Computed values

Formula; Case; Functional; Computed gap between filled and empty levels [eV]
wurtzite beryllium oxide; Si_Be, substitution level 1/24; HSE06; 4.403